Calculations on CsLaZnTe3 (Cmcm) (bands: r2scan, direction: fastest, kelvin: 300, field: 100, length: 50) with Monte Carlo on r²SCAN's valleys (remark: with couplings borrowed from higher states) yield a maximum drift velocity of electrons of 0.59 10⁷ cm/s, a field at which electrons reach 90% of their maximum velocity of 91 kV/cm, a field at the electrons' peak velocity of 120 kV/cm, a fall of the electrons' velocity between the field of its maximum and twice that field of 21 %, a drift velocity of electrons at 100 kV/cm of 0.56 10⁷ cm/s and a mean energy of electrons at 100 kV/cm of 0.125 eV.
Calculations on K4In3AlP4 (Pm) (bands: hse06, direction: fastest, kelvin: 300, field: 100, length: 50) with ensemble Monte Carlo (on r²SCAN's valleys corrected by HSE06) (remark: with couplings borrowed from higher states, with the atoms held under strain) yield a maximum drift velocity of electrons of 1.01 10⁷ cm/s, a field at which electrons reach 90% of their maximum velocity of 79 kV/cm, a fall of the electrons' velocity between the field of its maximum and twice that field of 18 %, a drift velocity of electrons at 100 kV/cm of 1.00 10⁷ cm/s, a mean energy of electrons at 100 kV/cm of 0.141 eV and a mean velocity of electrons over their first 50 nm at 100 kV/cm of 1.03 10⁷ cm/s.
With ensemble Monte Carlo (on r²SCAN's valleys corrected by HSE06), we obtain for orthorhombic Cd₂HgSeS₂ (Imm2) (bands: hse06, direction: fastest, kelvin: 300, field: 100, length: 50) a maximum drift velocity of electrons of 2.00 10⁷ cm/s, a field at which electrons reach 90% of their maximum velocity of 24 kV/cm, a mean velocity of electrons over their first 50 nm at 100 kV/cm of 3.57 10⁷ cm/s and an electron mobility along the field by Monte Carlo of 860 cm²/(V s).